## orthorhombic CrOCl (Pmmn, No. 59)
r2SCAN+U+rVV10 shifted to the HSE06 gap results
zero-frequency electronic refractive index: 2.03
ion-clamped dielectric constant: 4.13
refractive index n (λ = 589 nm): 2.10
zero-frequency electronic birefringence Δn(0): 0.099
Δn at 589 nm: 0.106
reciprocal dispersive power: 22

## Pt2B (P63/mmc)
r2SCAN-L results
cell length a: 2.956 Å
length of lattice vector c: 10.389 Å